Calculated properties

[r2SCAN+U] sodium uranate(V) in Pnma, orthorhombic: avg. Bader vol. (Na) = 8.6 Å³, avg. Bader vol. (U) = 15.5 Å³, avg. Bader vol. (O) = 15.5 Å³